Simulation summary

Within r2SCAN, V₅Ni₄P₄ (I4/m) is found to have a permittivity at 633 nm (ε1) of 0.82 and a permittivity at 633 nm (ε2) of 22.